Computed values

[PBEsol] hcp Sc (P63/mmc), at 1.5 GPa: resistivity times mean free path, ρλ (in the basal plane) = 13.30 10⁻¹⁶ Ω m², resistivity times mean free path, ρλ (along c) = 4.935 10⁻¹⁶ Ω m²
[PBEsol] AlB2-type ScB2 (P6/mmm): resistivity times mean free path, ρλ (in the basal plane) = 9.124 10⁻¹⁶ Ω m², resistivity times mean free path, ρλ (along c) = 11.14 10⁻¹⁶ Ω m²
[r2SCAN] TiPd₂ (I4/mmm): resistivity times mean free path, ρλ (in the basal plane) = 9.151 10⁻¹⁶ Ω m², resistivity times mean free path, ρλ (along c) = 22.96 10⁻¹⁶ Ω m²
[PBEsol] WMoBSi (P3m1), keeping the WMoCSi lattice: resistivity times mean free path, ρλ (in the basal plane) = 9.247 10⁻¹⁶ Ω m², resistivity times mean free path, ρλ (along c) = 6.256 10⁻¹⁶ Ω m²
[PBEsol] AlB2-type YB2 (P6/mmm): resistivity times mean free path, ρλ (in the basal plane) = 10.05 10⁻¹⁶ Ω m², resistivity times mean free path, ρλ (along c) = 14.26 10⁻¹⁶ Ω m²
[PBEsol] hexagonal niobium diboride: resistivity times mean free path, ρλ (in the basal plane) = 6.113 10⁻¹⁶ Ω m², resistivity times mean free path, ρλ (along c) = 5.849 10⁻¹⁶ Ω m²
[PBEsol] Ti3Ru2Al (P4/mmm): resistivity times mean free path, ρλ (in the basal plane) = 17.34 10⁻¹⁶ Ω m², resistivity times mean free path, ρλ (along c) = 18.98 10⁻¹⁶ Ω m², Poisson's ratio (Hill average) = 0.305, longitudinal speed of sound in a polycrystal = 6.357 km/s, transverse speed of sound in a polycrystal = 3.369 km/s, elastic Debye temperature = 458.3 K
[r2SCAN] lithium (Im3̄m), (001)-plane biaxial strain: +1.6%: resistivity times mean free path, ρλ (in the basal plane) = 9.635 10⁻¹⁶ Ω m², resistivity times mean free path, ρλ (along c) = 9.546 10⁻¹⁶ Ω m², energy relative to the unstrained cell = -0.517 meV/atom, mean in-plane stress, positive in tension = -0.034 GPa
[PBEsol] HfZr₂CN₂ (P3m1): resistivity times mean free path, ρλ (in the basal plane) = 8.612 10⁻¹⁶ Ω m², resistivity times mean free path, ρλ (along c) = 9.465 10⁻¹⁶ Ω m², Poisson's ratio (Hill average) = 0.227, longitudinal speed of sound in a polycrystal = 7.309 km/s, transverse speed of sound in a polycrystal = 4.345 km/s, elastic Debye temperature = 626.0 K
[PBEsol] NbAl (I41/amd): resistivity times mean free path, ρλ (in the basal plane) = 18.25 10⁻¹⁶ Ω m², resistivity times mean free path, ρλ (along c) = 8.435 10⁻¹⁶ Ω m²
[r2SCAN] ZrWC (P3m1), keeping the TiWC lattice: resistivity times mean free path, ρλ (in the basal plane) = 20.15 10⁻¹⁶ Ω m², resistivity times mean free path, ρλ (along c) = 22.85 10⁻¹⁶ Ω m²
[PBE] Ta (Im-3m), +0.5% biaxial strain in the (001) plane: resistivity times mean free path, ρλ (in the basal plane) = 4.197 10⁻¹⁶ Ω m², resistivity times mean free path, ρλ (along c) = 4.099 10⁻¹⁶ Ω m²
[r2SCAN] Hf₂TiC₂N (P3m1): resistivity times mean free path, ρλ (in the basal plane) = 12.77 10⁻¹⁶ Ω m², resistivity times mean free path, ρλ (along c) = 22.22 10⁻¹⁶ Ω m², Poisson's ratio (Hill average) = 0.194, longitudinal speed of sound in a polycrystal = 6.961 km/s, transverse speed of sound in a polycrystal = 4.289 km/s, elastic Debye temperature = 624.2 K
[r2SCAN] hcp Y (P63/mmc), +0.5% biaxial strain in the (0001) plane: resistivity times mean free path, ρλ (in the basal plane) = 17.00 10⁻¹⁶ Ω m², resistivity times mean free path, ρλ (along c) = 6.398 10⁻¹⁶ Ω m², energy relative to the unstrained cell = 0.422 meV/atom, mean in-plane stress, positive in tension = 0.467 GPa
[r2SCAN] Ag₂CuSn (I4̄m2): resistivity times mean free path, ρλ (in the basal plane) = 12.56 10⁻¹⁶ Ω m², resistivity times mean free path, ρλ (along c) = 15.20 10⁻¹⁶ Ω m², Poisson's ratio (Hill average) = 0.405, longitudinal speed of sound in a polycrystal = 3.581 km/s, transverse speed of sound in a polycrystal = 1.433 km/s, elastic Debye temperature = 186.8 K
[PBEsol] hcp zinc: resistivity times mean free path, ρλ (in the basal plane) = 10.32 10⁻¹⁶ Ω m², resistivity times mean free path, ρλ (along c) = 7.548 10⁻¹⁶ Ω m²
[r2SCAN] RbN₂ (I4/mmm): resistivity times mean free path, ρλ (in the basal plane) = 23.04 10⁻¹⁶ Ω m², resistivity times mean free path, ρλ (along c) = 10.74 10⁻¹⁶ Ω m²
[r2SCAN] TaVW₂ (P4/mmm), keeping the TaNbW₂ lattice: resistivity times mean free path, ρλ (in the basal plane) = 6.256 10⁻¹⁶ Ω m², resistivity times mean free path, ρλ (along c) = 6.258 10⁻¹⁶ Ω m²
[PBEsol] α-Zr (P63/mmc), +2% biaxial strain in the (0001) plane, other dimensions held: resistivity times mean free path, ρλ (in the basal plane) = 15.89 10⁻¹⁶ Ω m², resistivity times mean free path, ρλ (along c) = 10.94 10⁻¹⁶ Ω m², energy relative to the unstrained cell = 12.10 meV/atom, mean in-plane stress, positive in tension = 4.068 GPa
[PBEsol] Hf₂Pd (I4/mmm), keeping the Hf₂Cu lattice: resistivity times mean free path, ρλ (in the basal plane) = 12.71 10⁻¹⁶ Ω m², resistivity times mean free path, ρλ (along c) = 9.984 10⁻¹⁶ Ω m²
[PBEsol] hcp magnesium (P6₃/mmc), (0001)-plane biaxial strain: -3%: resistivity times mean free path, ρλ (in the basal plane) = 10.27 10⁻¹⁶ Ω m², resistivity times mean free path, ρλ (along c) = 8.272 10⁻¹⁶ Ω m², mean in-plane stress, positive in tension = -2.020 GPa
[LDA] CsCl-type ScRu, (001)-plane biaxial strain: -0.5%: resistivity times mean free path, ρλ (in the basal plane) = 6.164 10⁻¹⁶ Ω m², resistivity times mean free path, ρλ (along c) = 6.195 10⁻¹⁶ Ω m², energy relative to the unstrained cell = 0.753 meV/atom, mean in-plane stress, positive in tension = -1.466 GPa
[r2SCAN] VNbCN (R3m), keeping the TiNbCN lattice: resistivity times mean free path, ρλ (in the basal plane) = 8.125 10⁻¹⁶ Ω m², resistivity times mean free path, ρλ (along c) = 20.06 10⁻¹⁶ Ω m²
[r2SCAN] TiMoC (R3m): resistivity times mean free path, ρλ (in the basal plane) = 14.87 10⁻¹⁶ Ω m², resistivity times mean free path, ρλ (along c) = 12.24 10⁻¹⁶ Ω m²
[LDA] titanium hydride (I4/mmm), keeping the ZrH₂ lattice: resistivity times mean free path, ρλ (in the basal plane) = 21.30 10⁻¹⁶ Ω m², resistivity times mean free path, ρλ (along c) = 18.38 10⁻¹⁶ Ω m²
[r2SCAN] tetragonal diplatinum silicide: resistivity times mean free path, ρλ (in the basal plane) = 16.96 10⁻¹⁶ Ω m², resistivity times mean free path, ρλ (along c) = 6.288 10⁻¹⁶ Ω m²
[PBEsol] CuAl3 (I4/mmm): resistivity times mean free path, ρλ (in the basal plane) = 5.920 10⁻¹⁶ Ω m², resistivity times mean free path, ρλ (along c) = 6.672 10⁻¹⁶ Ω m²
[PBEsol] dicalcium nitride (R3̄m), (0001)-plane biaxial strain: -1.5%: resistivity times mean free path, ρλ (in the basal plane) = 21.66 10⁻¹⁶ Ω m², resistivity times mean free path, ρλ (along c) = 237.8 10⁻¹⁶ Ω m², energy relative to the unstrained cell = 4.434 meV/atom, mean in-plane stress, positive in tension = -2.107 GPa
[r2SCAN] HfCd₃ (I4/mmm): resistivity times mean free path, ρλ (in the basal plane) = 13.18 10⁻¹⁶ Ω m², resistivity times mean free path, ρλ (along c) = 10.50 10⁻¹⁶ Ω m²
[r2SCAN] Hf₂CP (R3̄m): resistivity times mean free path, ρλ (in the basal plane) = 10.44 10⁻¹⁶ Ω m², resistivity times mean free path, ρλ (along c) = 28.23 10⁻¹⁶ Ω m²
[r2SCAN] L12 HfIr₃, +2.4% (001) biaxial strain, out-of-plane dimension fixed: resistivity times mean free path, ρλ (in the basal plane) = 8.929 10⁻¹⁶ Ω m², resistivity times mean free path, ρλ (along c) = 7.915 10⁻¹⁶ Ω m², energy relative to the unstrained cell = 34.85 meV/atom, mean in-plane stress, positive in tension = 14.21 GPa
[r2SCAN] γ-titanium aluminide, P = 8 GPa: resistivity times mean free path, ρλ (in the basal plane) = 8.117 10⁻¹⁶ Ω m², resistivity times mean free path, ρλ (along c) = 10.22 10⁻¹⁶ Ω m²